First-principles data

According to PBE+D3(BJ), FO3Rb (space group R3m, No. 160) has a cell volume (hexagonal axes) of 302.7 Å³ and a number of formula units Z of 3.

According to r2SCAN, Pd3Se4 (space group R-3m) has a unit cell volume (hexagonal axes) of 631.7 Å³, a number of atoms in the cell of 21 and a volume per atom of 30.08 Å³.

According to HSE06, AsRhTi (space group F-43m, No. 216) has a cell volume (12 atoms) of 197.5 Å³.

According to SevenNet-l3i5 (machine-learned potential), rutile SnO2 (space group P42/mnm) has a unit cell volume (Z = 2) of 75.67 Å³ and a volume per atom of 12.61 Å³.

According to r2SCAN, GaRuU (space group P-62m, No. 189) has a unit cell volume (9 atoms) of 164.8 Å³.

At the r2SCAN level, FeMoSe6Sr2 (space group Fm-3m, No. 225) (remark: doubtful) shows a unit cell volume (40 atoms) of 999.3 Å³.

According to PBEsol, In2Pt (space group I4/mcm, No. 140) has a unit cell volume of 239.9 Å³ and a number of formula units Z of 4.

According to r2SCAN+rVV10, AuKSe2Tl4 (space group I4/mcm, No. 140) has a cell volume (Z = 4) of 906.6 Å³ and a volume per atom of 28.33 Å³.

At the r2SCAN level, O3Sr4 (space group C2/m, No. 12) shows a unit cell volume of 3377 Å³ and a number of atoms in the cell of 154.

According to PET-MAD-S 1.6 (machine-learned potential), CdMg4O5 (space group I4/m, No. 87) has a unit-cell volume of 202.7 Å³ and a number of atoms in the cell of 20.

At the r2SCAN level, Fe5S8V (space group Pm, No. 6) shows a volume of the conventional unit cell (14 atoms) of 217.0 Å³.

At the LAK level, CdMgSe2 (space group P-4m2, No. 115) shows a unit cell volume of 113.7 Å³ and a number of formula units Z of 1.

At the r2SCAN level, Mg2Ni3As (space group R-3m) shows a unit cell volume (hexagonal axes, 18 atoms) of 241.6 Å³ and a volume per atom of 13.42 Å³.

According to HSE06, AgIn5 (space group P-62m, No. 189) (remark: doubtful: it relaxed to a cell whose proportions differ from the given one's by over 8%) has a conventional cell volume (Z = 1) of 150.5 Å³.

According to rev-vdW-DF2, GeILa (space group P-3m1, No. 164) has a unit-cell volume (6 atoms) of 194.0 Å³.

According to PBEsol, Al2SeS2 (space group Cc) (remark: doubtful: it relaxed to a cell whose proportions differ from the given one's by over 8%) has a conventional cell volume of 448.7 Å³ and a number of formula units Z of 4.

At the r2SCAN level, Al2SiZr (space group I4/mmm, No. 139) shows a volume of the conventional unit cell of 133.3 Å³, a number of formula units Z of 2 and a volume per atom of 16.66 Å³.

At the HSE06+D3 level, LuInCl6 (space group C2) shows a conventional cell volume of 464.0 Å³, a number of formula units Z of 2 and a volume per atom of 29.00 Å³.

At the LDA level, CsCl-type AlRu shows a cell volume V (Z = 1) of 25.82 Å³.

According to r2SCAN, Au5Pd4 (space group I4/mmm, No. 139) has a cell volume V of 293.6 Å³, a number of atoms in the cell of 18 and a volume per atom of 16.31 Å³.

According to r2SCAN+SOC, TaWMo2C4 (space group P3m1) has a conventional cell volume of 84.95 Å³ and a number of atoms in the cell of 8.

At the r2SCAN+rVV10 level, SrGeN (space group R-3m) shows a unit-cell volume (hexagonal axes) of 371.5 Å³ and a number of formula units Z of 6.

According to r2SCAN, As4CaCu2La2Pb2 (space group P-3m1, No. 164) has a unit cell volume of 276.6 Å³ and a number of formula units Z of 1.

At the HSE06 level, I2Pb3SeTe (space group Cm, No. 8) shows a cell volume (Z = 2) of 553.0 Å³.

At the PBEsol level, LaRh2Zn3 (space group P6/mmm) shows a volume of the conventional unit cell (6 atoms) of 102.1 Å³.

According to GFN1-xTB (tight binding), GeSi10Sn (space group Pm, No. 6) has a unit-cell volume (Z = 1) of 273.6 Å³ and a volume per atom of 22.80 Å³.

According to optB86b-vdW, NbO4Y (space group P2/c, No. 13) has a volume of the unit cell (12 atoms) of 148.0 Å³.

At the r2SCAN level, MgMnSb (space group Pnma, No. 62) shows a cell volume V (Z = 4) of 252.2 Å³.

At the r2SCAN level, Ba6In2Sn (space group Immm, No. 71) shows a unit cell volume of 1697 Å³ and a number of atoms in the cell of 36.

At the r2SCAN+U level, Co3Li4O8 (space group P4132, No. 213) shows a unit cell volume of 517.2 Å³ and a number of atoms in the cell of 60.

At the PET-OMat-S (machine-learned potential) level, GeSi2 (space group I41/amd, No. 141) shows a cell volume V of 256.5 Å³ and a number of formula units Z of 4.

According to PBEsol, As2Mg3O8 (space group Cmce, No. 64) has a unit cell volume (52 atoms) of 562.8 Å³ and a volume per atom of 10.82 Å³.